Computed values

## Cs3PaTe8 (I-42m)
r2SCAN+rVV10 results
conventional cell volume (Z = 2): 1056 Å³
volume per atom: 43.99 Å³

## huntite-type LaFe3(BO3)4
GGA-PBE results
unit cell volume (hexagonal axes): 634.2 Å³
number of formula units Z: 3